{"compound": "Cd4TeSeS2", "space_group": "I-42m", "method": "Boltzmann equation in the hybrid HSE06", "off-diagonal share of the lattice thermal conductivity at 300 K in an HSE06 BTE calculation [%]": 1.29, "ratio of maximum to minimum directional lattice thermal conductivity at 300 K from the Boltzmann transport equation with HSE06": 1.11, "lowest principal lattice thermal conductivity (LTC) at 300 K from an HSE06 phonon BTE calculation [W/(m·K)]": 6.00, "HSE06 mean relative line width of the phonon modes at 300 K from the Peierls-Boltzmann equation [%]": 1.89, "directionally averaged HSE06 κL at 300 K [W/(m·K)]": 6.4}
{"compound": "NaTlSiF6", "space_group": "P312", "method": "r2SCAN meta-GGA", "⟨q_Bader⟩(Na) [e]": 0.91, "⟨q_Bader⟩(Tl) [e]": 0.94, "⟨q_Bader⟩(Si) [e]": 3.41, "⟨q_Bader⟩(F) [e]": -0.88}
{"compound": "LaBi3Ti3O12", "space_group": "Pc", "method": "r2SCAN meta-GGA", "elastic constant C46 [GPa]": -0.7}
{"compound": "orthorhombic Ni5GaB2", "space_group": "No. 71", "method": "r2SCAN meta-GGA", "Vzz at the Ga nucleus [×10²¹ V/m²]": -4.18, "Ga quadrupolar asymmetry parameter ηQ": 0.19, "absolute value of the nuclear quadrupole coupling constant of gallium [MHz]": 17.3, "highest-frequency Ga NQR line [MHz]": 8.69, "Vzz at the B nucleus [×10²¹ V/m²]": -0.31, "B quadrupolar asymmetry parameter ηQ": 0.25}
{"compound": "tetragonal MgMnSi", "space_group": "No. 129", "system": "(100) face, 5.7-Å-thick slab", "method": "BEEF-vdW", "total magnetic moment per atom [Bohr magnetons per atom]": 0.78}
{"compound": "orthorhombic Mg3Ti2O7", "space_group": "No. 36", "method": "r2SCAN meta-GGA", "⟨q_Bader⟩(Mg) [e]": 1.76, "⟨q_Bader⟩(Ti) [e]": 2.34, "⟨q_Bader⟩(O) [e]": -1.42}
{"compound": "Tl2Au4S3", "space_group": "Pmmn", "method": "r2SCAN + spin-orbit coupling", "spin splitting of the valence band [meV]": 0.00, "valence-band spin-splitting coefficient α [eV Å]": 0.00, "spin splitting of the conduction band [meV]": 0.00, "spin-splitting coefficient αCB [eV Å]": 0.00}
{"compound": "orthorhombic ZrTa2Si", "space_group": "No. 63", "method": "r2SCAN meta-GGA", "elastic constant C11 [GPa]": 258, "elastic constant C12 [GPa]": 101, "elastic constant C13 [GPa]": 140, "elastic constant C22 [GPa]": 337, "elastic constant C23 [GPa]": 115, "elastic constant C33 [GPa]": 295}